Simulation summary

formula	symmetry	functional	total magnetic moment [μB/formula unit]
La₂NiSb₂	#194	PBEsol	0.00